| crystal | space group | method | result |
|---|---|---|---|
| monoclinic Ag3BiTe4 | C2/m, #12 | PET-OMAD-S (machine-learned potential) | unit cell volume 417.2 Å³; number of atoms in the cell 16 |
| triclinic C8H8BrNO | P-1, #2 | r2SCAN+rVV10 | unit-cell volume 791.9 Å³; number of atoms in the cell 76; volume per atom 10.42 Å³ |